compound; space group; system; method; remark; electronic heat capacity coefficient γ [mJ/(mol K²)]; experiment
trigonal CoAuCu₃In; P3m1, no. 156; lattice parameters set to PdAuCu₃In values; PBEsol+DMFT; -; 56.466; -
monoclinic Ba₂Mg₄CoPt; C2/m, no. 12; superlattice with a 2 + 2 repeat; PBEsol+DMFT; -; 17.256; -
Zr2RuN3; P-3m1; -; PBEsol+DMFT; -; 5.046; -
tetragonal ZrNb₄Mn₅; P4/mmm, no. 123; -; PBEsol+DMFT; -; 16.42; -
Ti2Cd; C2/m; -; PBEsol+DMFT; -; 6.954; -
monoclinic Mo₂Al₃; C2/m, no. 12; -; PBEsol+DMFT; -; 9.275; -
anti-post-perovskite V₃PN; -; -; PBEsol+DMFT; -; 11.620; -
Hf4Zr2FeAs2; Amm2; -3% uniaxial strain along [010]; PBEsol+DMFT; -; 24.732; -
TiN; P-62m; -; PBEsol+DMFT; -; 5.764; TiN (Fm-3m): Sommerfeld coefficient = 2.5 mJ/(mol K²) (low-temperature specific heat)
IrCoCuAl; -; (110) surface slab, around 8 angstroms thick, outermost aluminum swapped out for ruthenium; PBEsol+DMFT; -; 31.308; -
NbPt2S3Se3; Cm; -; PBEsol+DMFT; -; 3.888; -
orthorhombic PtCo₂PdNi₄; Pmmm, no. 47; -; PBEsol+DMFT; -; 193.92; -
orthorhombic RuGe; Pnma, no. 62; -; PBEsol+DMFT; -; 4.500; -
Ti4CrMoCo2; Pmma; 2 + 2 superlattice; PBEsol+DMFT; -; 26.720; -
orthorhombic WTi₂IrO₈; Cmm2, no. 35; -0.75% strain applied along the [001] axis; PBEsol+DMFT; -; 6.90; -
V3Re3Sb2; R32; -; PBEsol+DMFT; -; 15.872; -
Co2PtSiGe; Amm2; at 6 GPa; PBEsol+DMFT; -; 16.710; -
HfTiV2Se8; C2/m; sheet, 2 layers; PBEsol+DMFT; -; 52.70; -
tetragonal CrNi₄; I4/m, no. 87; -; PBEsol+DMFT; doubtful: the result may owe much to the strain of another method's geometry; 26.625; -
tetragonal Rh₄Ni₅(100) slab; I4/mmm, no. 139; 7.7 Å thick film; PBEsol+DMFT; -; 106.29; -
hexagonal PtPd; P6̄m2, no. 187; -; PBEsol+DMFT; -; 9.508; -
Ni5S7O; Cm; -; PBEsol+DMFT; -; 24.04; -
tetragonal Pt₂NiGa; P4/mmm, no. 123; [001], [100] shear strain component = +4.5%; PBEsol+DMFT; -; 17.072; -
cubic VNi; Pm3̄m, no. 221; -; PBEsol+DMFT; -; 16.332; -
tetragonal HfFeAl₅; P4/mmm, no. 123; -; PBEsol+DMFT; -; 7.833; -
monoclinic Rh₂AlSi₂; C2/m, no. 12; -; PBEsol+DMFT; -; 2.620; -
triclinic HfTiZr₂O₂; P1, no. 1; under 4.5 GPa pressure; PBEsol+DMFT; -; 4.728; -
AgNiI4; C2; -; PBEsol+DMFT; -; 25.284; -
rhombohedral HfNb₃O₈; R3̄m, no. 166; -; PBEsol+DMFT; -; 58.14; -
Mn4GaGe3; R3; +1.2% biaxial strain in the (10-10) plane; PBEsol+DMFT; -; 93.04; -
hexagonal Nb₂CSi; P6₃/mmc, no. 194; -; PBEsol+DMFT; -; 3.244; -
monoclinic PtVMoS₆; Cm, no. 8; lattice parameters set to PtVMoSe₆ values; PBEsol+DMFT; -; 10.296; -